Calculations on AlB2-type magnesium diboride with r²SCAN yield a unit cell volume of 28.53 Å³ and a number of formula units Z of 1.
With MACE-MPA-0 (machine-learned potential), we obtain for copper cadmium tin sulfide (Cu2CdSnS4) [Fmm2, no. 42] a unit cell volume (Z = 4) of 696.5 Å³.
With PBEsol, we obtain for Hf2CrN3 [Immm] a unit cell volume of 127.1 Å³ and a number of formula units Z of 2.
Calculations on Mg2NbN3 [C2/m, no. 12] with HSE06 yield a unit cell volume (24 atoms) of 247.7 Å³.
Calculations on MgTiN2 [Pnma, no. 62] with HSE06 yield a unit cell volume (Z = 4) of 181.6 Å³.
Calculations on HfRu3Si4 [Pm, no. 6] with PET-OMat-S (machine-learned potential) yield a unit cell volume (Z = 1) of 121.7 Å³.
Calculations on chalcopyrite-type zinc silicon phosphide with MACE-MPA-0 (machine-learned potential) yield a unit cell volume (16 atoms) of 313.4 Å³.
With PET-OMAD-S (machine-learned potential), we obtain for Hf2ZrTe3H6 [Cm] a unit cell volume (Z = 2) of 320.4 Å³.
Calculations on RbPtO6I [P-31c, no. 163] with PBEsol yield a unit cell volume of 297.5 Å³ and a number of atoms in the cell of 18.
With r²SCAN+U, we obtain for Ba2Fe2AlF11 [P3_2, no. 145] a unit cell volume (48 atoms) of 664.3 Å³.
With PET-OMat-S (machine-learned potential), we obtain for RbMg4ScAs4 [P2/m, no. 10] a unit cell volume of 242.6 Å³ and a number of formula units Z of 1.
With PBEsol, we obtain for CdHgS2 [P-4m2] a unit cell volume of 100.6 Å³, a number of atoms in the cell of 4 and a volume per atom of 25.16 Å³.
Calculations on Sr3Rh4Ga4 [I-43m, no. 217] with r²SCAN yield a unit cell volume of 464.0 Å³, a number of atoms in the cell of 22 and a volume per atom of 21.09 Å³.
With r²SCAN+rVV10, we obtain for PtSbPS4 [C2/m, no. 12] a unit cell volume of 646.2 Å³ and a number of formula units Z of 4.
Calculations on Li3EuBi2S6 [C2/m, no. 12] with r²SCAN yield a unit cell volume of 516.5 Å³ and a number of atoms in the cell of 24.
Calculations on ZnBe3O4 [P-43m, no. 215] with r²SCANh yield a unit cell volume of 63.60 Å³, a number of atoms in the cell of 8 and a volume per atom of 7.950 Å³.
With r²SCAN+U, we obtain for sodium hexafluoronickelate(III) (Na3NiF6) [P-1, no. 2] a unit cell volume (10 atoms) of 121.0 Å³.
Calculations on Sr8Co3Ga4CrAs4O12 [P-42m, no. 111] with r²SCAN yield a unit cell volume of 486.7 Å³ and a number of atoms in the cell of 32.
With r²SCAN, we obtain for VCr2Fe [F-43m] a unit cell volume (Z = 4) of 207.7 Å³ and a volume per atom of 12.98 Å³.
With EAM (force field), we obtain for Au8Al [I4/mmm, no. 139] a unit cell volume (Z = 2) of 306.0 Å³ and a volume per atom of 17.00 Å³.
With SOGGA, we obtain for ordered Hg0.5Zn0.5SnS2 [C2/m, no. 12] a unit cell volume (16 atoms) of 334.5 Å³.
With PBEsol, we obtain for Y4ZrTiZn6 [C2/m, no. 12] a unit cell volume of 478.9 Å³ and a number of formula units Z of 2.
With HSE06, we obtain for BaSr4N2Te2 [C2/m, no. 12] a unit cell volume of 572.1 Å³, a number of atoms in the cell of 18 and a volume per atom of 31.78 Å³.
Calculations on YHfF7 [P21] with r²SCAN yield a unit cell volume (18 atoms) of 276.3 Å³ and a volume per atom of 15.35 Å³.
Calculations on barium stannate (BaSnO3) [R-3m, no. 166] with LDA yield a unit cell volume (hexagonal axes, 45 atoms) of 669.6 Å³.
With r²SCAN+rVV10, we obtain for Re2C [P6_3/mmc, no. 194] a unit cell volume of 69.36 Å³, a number of atoms in the cell of 6 and a volume per atom of 11.56 Å³.
Calculations on Li2MoSe4 [Fd-3m] with B3PW91 yield a unit cell volume of 1328 Å³ and a number of atoms in the cell of 56.
Calculations on Cu5AgO2 [Cm, no. 8] with r²SCAN yield a unit cell volume (Z = 2) of 188.0 Å³.
With r²SCAN, we obtain for NaYZn2Ga2 [P-3m1, no. 164] a unit cell volume (6 atoms) of 122.2 Å³.
Calculations on Ta2NbMo3 [R-3m, no. 166] with r²SCAN yield a unit cell volume (hexagonal axes) of 312.2 Å³, a number of atoms in the cell of 18 and a volume per atom of 17.34 Å³.
With PET-OMat-S (machine-learned potential), we obtain for In2Al2As3P [Pmm2, no. 25] a unit cell volume of 204.6 Å³ and a number of formula units Z of 1.
Calculations on Ga5As4Sb [I-4m2, no. 119] with PBEsol yield a unit cell volume of 476.7 Å³ and a number of formula units Z of 2.